Computed values

Crystal	Space group	Functional	E(lowest empty d) − E_CBM (G0W0, r2SCAN starting point) [eV]
Sr2FeTaO6	P21/c	spin-polarised G0W0 from r2SCAN	0.00